Simulation summary

Compound, Symmetry, System, Functional, Remark, Zero-phonon line (ZPL) for electron capture at q = -2 [eV], Franck–Condon relaxation energy on electron trapping by the -2 charge state [eV], Average phonon energy for electron capture in charge state -2 [meV], Lower-bound Huang-Rhys factor for capture of an electron by the defect with charge -2, Classical electron capture barrier for charge state -2 [eV], Emission peak energy for radiative electron capture in charge state -2 [eV]
Tb3WO6(BO3), P6_3, Tb-site vacancy (V_Tb), r²SCAN with HSE06 band edges, further charges may be stable, 2.77, 1.66, 51, 32.5, 0.18, 1.11